formula & symmetry & functional & energy above the convex hull [meV/atom] & cohesive energy [eV per atom] & density of states at the Fermi level [per eV per atom] & unenhanced Sommerfeld coefficient γ [mJ/(mol K²)] & D_calc [g/cm^3] & spin-orbit-corrected formation energy per atom [eV per atom] \\
\hline
Ba3Ag2Au & Cmmm & DFT (r2SCAN) & 35 & 2.95 & 0.92 & 12.96 & 6.88 & -0.405 \\
monoclinic KBeTiTe3 & P21/m & r2SCAN+rVV10 & 20 & 3.71 & 0.12 & 1.68 & 4.60 & -0.825 \\